- CaNiBN (P4/nmm): r²SCAN magnetic moment per atom 0.0 μB per atom
- Zn2GaTaN4 (I-42m): r²SCAN magnetic moment per atom 0.0 μB per atom
- Ba2SnTe3 (Pmn21): r2SCAN+rVV10 magnetic moment per atom 0.0 μB per atom
- FeF2·2H2O (C2/m): r2SCAN+rVV10 magnetic moment per atom 0.0 μB per atom
- La3Po4 (I4_1/amd): r²SCAN (remark: the magnetic order is undecided) magnetic moment per atom 0.1 μB per atom
- Ba6NiCd2 (I4/m): r²SCAN magnetic moment per atom 0.1 μB per atom
- La4BrCl5 (Cm): HSEsol magnetic moment per atom 0.0 μB per atom
- BaMg2Au2 (I4/mmm): PBE magnetic moment per atom 0.0 μB per atom
- Rb2MgSnF6 (Fm-3m): r2SCAN+rVV10 magnetic moment per atom 0.0 μB per atom
- Ra5Ba3Te8I8 (Cm): r2SCAN+rVV10 magnetic moment per atom 0.0 μB per atom
- Be2BC (P-3m1): r²SCAN magnetic moment per atom 0.0 μB per atom
- LiSrFeF6 (P2_1/c): r2SCAN+U (remark: the magnetic order is undecided) magnetic moment per atom 0.0 μB per atom